Calculated properties

Calculations on La₃ScS₆ [R-3] (temperature: 300) with Boltzmann equation in PBEsol yield an average phonon thermal conductivity at 300 K from Boltzmann transport with the PBEsol functional of 2.39 W m⁻¹ K⁻¹, a PBEsol Boltzmann-transport lattice thermal conductivity κl along the lowest-κ direction at 300 K of 1.82 W m⁻¹ K⁻¹, a κL,max/κL,min at 300 K from the PBEsol phonon BTE of 1.47, a mean relative phonon linewidth at 300 K (BTE, PBEsol) of 1.88 % and a ratio of off-diagonal to total phonon thermal conductivity at 300 K in a PBEsol BTE calculation of 8.87 %.